DFT results

| compound | space group | functional | remark | result |
|---|---|---|---|---|
| BaBiO5N | Cm, monoclinic | r2SCAN | - | distance to the convex hull 0.0 meV/atom; E_coh 4.40 eV/atom; theoretical density 5.50 g/cc; energy of formation including the spin-orbit interaction -1.439 eV/atom |
| ScGaAl2S6 | C2/c | r2SCAN | - | distance to the convex hull 89 meV/atom; E_coh 4.47 eV/atom; theoretical density 2.95 g/cc |
| CoLa2Ba | R-3m, rhombohedral | r2SCAN | - | distance to the convex hull 113 meV/atom; E_coh 3.59 eV/atom; theoretical density 5.22 g/cc |
| TaMnBa2O6 | I4/mmm, tetragonal | r2SCAN+U | - | distance to the convex hull 2 meV/atom; theoretical density 7.48 g/cc; energy of formation including the spin-orbit interaction -3.075 eV/atom |
| YCsP2S7 | P2_1/c, monoclinic | r2SCAN+rVV10 | - | distance to the convex hull 0.0 meV/atom; E_coh 4.16 eV/atom; theoretical density 3.01 g/cc |
| magnesium metaborate | C2/c, monoclinic | r2SCAN | - | distance to the convex hull 34 meV/atom; E_coh 6.36 eV/atom; theoretical density 3.33 g/cc |
| C13H15CuN3O6S | P-1, triclinic | r2SCAN+rVV10 | - | distance to the convex hull 196 meV/atom; E_coh 4.84 eV/atom; theoretical density 1.90 g/cc |
| K3Te2S | P-62m | r2SCAN+rVV10 | - | distance to the convex hull 34 meV/atom; E_coh 2.83 eV/atom; theoretical density 2.97 g/cc; energy of formation including the spin-orbit interaction -1.019 eV/atom |
| Co2La7SrLiO16 | P1, triclinic | r2SCAN+U | - | distance to the convex hull 22 meV/atom; theoretical density 6.61 g/cc |
| CePb2Cl8 | C2/m, monoclinic | r2SCAN+rVV10 | - | distance to the convex hull 52 meV/atom; E_coh 3.70 eV/atom; theoretical density 4.30 g/cc; energy of formation including the spin-orbit interaction -1.735 eV/atom |
| Bi3AsTe3S3 | R3m, rhombohedral | r2SCAN+rVV10 | - | distance to the convex hull 39 meV/atom; E_coh 3.01 eV/atom; theoretical density 6.83 g/cc; energy of formation including the spin-orbit interaction -0.186 eV/atom |
| PuSmRb2Te4 | P2/m, monoclinic | r2SCAN+rVV10 | 4f levels left out | distance to the convex hull 0.0 meV/atom; theoretical density 5.84 g/cc; net non-4f magnetic moment 0.00 μB per formula unit |